{"compound": "Zn2GaO2N", "space_group": "P63mc", "method": "r2SCAN", "shear modulus [GPa]": 62, "Young's modulus [GPa]": 166}
{"compound": "Hf2Ge", "space_group": "I4/mcm", "system": "under +1.5% shear between [001] and [110]", "method": "PET-OMAD-S (machine-learned potential)", "lowest optical phonon at the zone centre (negative if imaginary) [cm⁻¹]": 80.97}
{"compound": "hexagonal close-packed Ru", "method": "r2SCAN", "mean linear thermal expansion at 300 K [ppm/K]": 6.2, "mean linear thermal expansion from 300 to 1000 K [ppm/K]": 6.7, "fully quasi harmonic thermal expansion at 300 K [ppm/K]": 6.4, "electrons part of thermal expansion [ppm/K]": 0.1, "mean Gruneisen parameter at 300 K": 2.14, "thermal pressure at 300 K [MPa/K]": 6.2, "experimental value": "linear thermal expansion coefficient = 6.7 10⁻⁶/K (polycrystal, 273 to 373 K)"}
{"compound": "Ni2CoTi3(PO4)6", "space_group": "P1", "method": "r2SCAN+U", "magnetic moment [μB/atom]": 0.0}
{"compound": "Sr3Au8", "space_group": "Immm", "method": "r2SCAN", "resistivity times mean free path along worst axis [×10⁻¹⁶ Ω m²]": 37.9}
{"compound": "CsRb2SrBr5", "space_group": "Immm", "method": "r2SCAN+rVV10", "field gradient Vzz (Cs) [×10²¹ V/m²]": -2.61, "field gradient's asymmetry (Cs)": 0.99, "quadrupole coupling size (Cs) [MHz]": 0.217, "highest NQR line (Cs) [MHz]": 0.042, "field gradient Vzz (Rb) [×10²¹ V/m²]": -2.84, "field gradient's asymmetry (Rb)": 0.28}
{"compound": "BaCo2B2", "space_group": "I4/mmm", "method": "MACE-MPA-0 (machine-learned potential)", "elastic constant C44 [GPa]": 30.26, "Poisson's ratio (Hill average)": 0.243, "longitudinal speed of sound in a polycrystal [km/s]": 4.878, "transverse speed of sound in a polycrystal [km/s]": 2.841, "elastic Debye temperature [K]": 375.8}
{"compound": "Ti2RuAl3", "space_group": "P63/mmc", "method": "r2SCAN", "magnon bandwidth [meV]": 203}